DFT results

NiIn7Si4F24 in P-42m | PBE0 | volume of the conventional unit cell (Z = 1) 675.0 Å³
KTlPb₂Br₆ in R3, No. 146 | HSE06 hybrid DFT | volume of the conventional unit cell (hexagonal axes) 1177 Å³ | number of formula units Z 3